DFT results

At the r²SCAN level, hexagonal Co6UGe6 (P6/mmm, hexagonal) shows a Fermi-level density of states g(EF) in the presence of SOC of 0.42 per eV per atom. At the r²SCAN level, monoclinic AlAu6Ti (C2/m, monoclinic) shows a Fermi-level density of states g(EF) in the presence of SOC of 0.30 per eV per atom. According to r2SCAN+rVV10, hexagonal Bi2ZnY6 (P-62m, hexagonal) has a Fermi-level density of states g(EF) in the presence of SOC of 0.40 per eV per atom. At the r²SCAN level, tetragonal In4Pt (I4/mmm, tetragonal) shows a Fermi-level density of states g(EF) in the presence of SOC of 0.42 per eV per atom.